DFT results

Calculations on Bi₂SeTe₂ (R3m, no. 160) with rev-vdW-DF2 yield a cell volume V (hexagonal axes) of 489.7 Å³ and a number of atoms in the cell of 15.

With optB88-vdW, we obtain for H₆Mg₂Ru (Fm3̄m, no. 225) a cell volume V (36 atoms) of 291.9 Å³ and a volume per atom of 8.109 Å³.

With DFT (r2SCAN), we obtain for Cu5S4 (I-42m) a cell volume V (18 atoms) of 294.3 Å³ and a volume per atom of 16.35 Å³.

Calculations on CdCu₂Se₃SnTe (Aem2, no. 39) with PET-OMAD-S (machine-learned potential) yield a cell volume V of 809.1 Å³, a number of formula units Z of 4 and a volume per atom of 25.28 Å³.